Simulation summary

Calculations on AgBaClTe [P4/nmm] with r²SCAN+rVV10 shifted to the HSE06 gap yield a calculated blueshift of the absorption onset from the bandgap of 0.61 eV, a direct optical absorption onset E_onset at 10 μm⁻¹ of 3.16 eV, an α_direct at λ = 589 nm of 0.00 per μm and an ideal solar conversion efficiency of a 0.5 micron thick PV cell without phonon-assisted absorption of 8.0 %.
With r²SCAN+rVV10 shifted to the HSE06 gap, we obtain for Cs2TiI4F2 [C2/m] a calculated blueshift of the absorption onset from the bandgap of 0.32 eV, a direct optical absorption onset E_onset at 10 μm⁻¹ of 2.26 eV, an α_direct at λ = 589 nm of 1.5 per μm and an ideal solar conversion efficiency of a 0.5 micron thick PV cell without phonon-assisted absorption of 18.4 %.